Crystal	Space group	Method	Superconducting Tc (mu* = 0.10) [K]	Superconducting Tc (mu* = 0.16) [K]
A15 Nb3Te	-	r²SCAN	5.3	2.4
Ta2Te	P4/nmm	r²SCAN	13	9.8
BaAl2Ge2	I4/mmm	r²SCAN	0.22	0.00
LaMg4Cu	P-62m	r²SCAN	0.20	0.00
La8AsSe3S4	R-3m	r²SCAN	0.14	0.00